r2SCAN meta-GGA run on Ba₅C₂₄F₈ (P3) finished: energy width of the hyperbolic regime = 0.48 eV, chroma √(a*² + b*²) = 7, perceptual lightness L* = 38, a* (redness/greenness) = 1, b* (yellowness/blueness) = -7, lowest of the three principal plasma energies = 0.00 eV